{"formula": "K3LuB24", "sg": "Amm2, no. 38", "xc": "r2SCAN", "electrons per atom (filled shells, K 3p)": 6.0, "band centre from the Fermi level (filled shells, K 3p) [eV]": -12.63, "electrons per atom (filled shells, Lu 5d)": 1.5, "band centre from the Fermi level (filled shells, Lu 5d) [eV]": -4.53, "electrons per atom (filled shells, Lu 4f)": 14, "band centre from the Fermi level (filled shells, Lu 4f) [eV]": -6.05}